First-principles data

With MACE-MPA-0 (machine-learned potential), we obtain for TiTe₄ in P4/mcc a unit-cell volume (10 atoms) of 297.9 Å³. With rev-vdW-DF2, we obtain for NaBaP₃O₉ in P2₁2₁2₁ a cell volume V of 787.4 Å³ and a number of atoms in the cell of 56. With DFT-PBE, we obtain for KSbSe₂ in P2/c a unit cell volume of 554.3 Å³ and a number of atoms in the cell of 16. With DFT-r2SCAN, we obtain for ZrTi₂SiO₈ in Cmmm a cell volume (24 atoms) of 247.6 Å³. With DFT-PBEsol, we obtain for AgCu4 in C2/m a unit cell volume of 124.4 Å³, a number of atoms in the cell of 10 and a volume per atom of 12.44 Å³. With PET-OMat-S (machine-learned potential), we obtain for Pb7C3 in Imm2 a unit cell volume of 540.8 Å³ and a number of atoms in the cell of 20. With PET-OMat-S (machine-learned potential), we obtain for GeSi₇C₈ in P3m1 a volume of the unit cell of 171.1 Å³ and a number of formula units Z of 1. With r²SCAN+rVV10, we obtain for TlAgNpSe₃ in Cmcm a cell volume (24 atoms) of 637.2 Å³. Calculations on Sc₃Cd₃CN in P3m1 with DFT-PBEsol yield a unit cell volume of 135.0 Å³, a number of formula units Z of 1 and a volume per atom of 16.88 Å³. With WC, we obtain for Cd₅PbSSe₅ in R3 a cell volume (hexagonal axes) of 1019 Å³, a number of atoms in the cell of 36 and a volume per atom of 28.30 Å³. With DFT-r2SCAN, we obtain for Nb₃Fe₈Al in P3m1 a cell volume of 160.4 Å³, a number of formula units Z of 1 and a volume per atom of 13.37 Å³. With DFT-r2SCAN, we obtain for CaAu₃BiF₂ in P4̄m2 a volume of the unit cell (14 atoms) of 280.0 Å³ and a volume per atom of 20.00 Å³. With DFT-r2SCAN, we obtain for LiMgVO₄ in Cmcm a unit cell volume (Z = 4) of 299.6 Å³. Calculations on NbWPd₈ in P4/m with MACE-MPA-0 (machine-learned potential) yield a conventional cell volume of 155.1 Å³ and a number of formula units Z of 1. Calculations on Sc₄CuRu₃ in Im3̄m with PET-OMAD-S (machine-learned potential) yield a cell volume (Z = 2) of 255.5 Å³. With DFT-r2SCAN, we obtain for aluminum vanadate in C2/m a volume of the unit cell (Z = 4) of 254.6 Å³. With r²SCAN+rVV10, we obtain for molybdenum trioxide in Cc a volume of the unit cell of 542.4 Å³ and a number of atoms in the cell of 32. Calculations on Ta2Nb2V2C5N in Pm with PET-OMat-S (machine-learned potential) yield a cell volume (12 atoms) of 135.9 Å³ and a volume per atom of 11.33 Å³. With WC, we obtain for MoNi₂ in P6/mmm a unit cell volume of 35.88 Å³ and a number of atoms in the cell of 3. Calculations on Ca₂BiNbO₆ in Amm2 with r²SCAN+rVV10 yield a volume of the conventional unit cell (Z = 2) of 412.4 Å³. Calculations on KNaMg2As2 in P4mm with DFT-PBEsol yield a volume of the unit cell of 148.7 Å³, a number of formula units Z of 1 and a volume per atom of 24.78 Å³. With r²SCAN+rVV10, we obtain for BeNi2O5 in P3m1 a cell volume (8 atoms) of 72.88 Å³. With DFT-PBEsol, we obtain for VAl in P6̄m2 a cell volume (2 atoms) of 28.27 Å³. With r²SCAN+rVV10, we obtain for Rb₂Na₃InBr₆ in C2/m a cell volume V (24 atoms) of 756.7 Å³ and a volume per atom of 31.53 Å³. Calculations on TaZnAl₂ in I4/mmm with BLYP yield a conventional cell volume of 132.7 Å³, a number of formula units Z of 2 and a volume per atom of 16.59 Å³. With DFT-r2SCAN, we obtain for PdMg in R-3m a unit cell volume (hexagonal axes, 6 atoms) of 98.27 Å³. Calculations on GdPt in I4₁/amd with DFT-r2SCAN yield a unit cell volume of 365.4 Å³, a number of formula units Z of 8 and a volume per atom of 22.84 Å³. Calculations on BeZnCd2SeTe3 in Amm2 with AM05+U yield a unit cell volume (Z = 2) of 446.7 Å³. Calculations on Ni3Pt8Be in P-3m1 with DFT-r2SCAN yield a volume of the conventional unit cell of 167.2 Å³, a number of atoms in the cell of 12 and a volume per atom of 13.93 Å³. With MACE-MPA-0 (machine-learned potential), we obtain for PdPt₃Si₈ in C2/m a conventional cell volume of 390.8 Å³ and a number of formula units Z of 2. With r²SCAN+rVV10, we obtain for Cd₂Zn₂(SH)S₃Br in P2₁/m a conventional cell volume (Z = 2) of 442.0 Å³. With optPBE-vdW, we obtain for La₃LuAu₄O₄ in I4mm a cell volume V of 483.7 Å³ and a number of atoms in the cell of 24.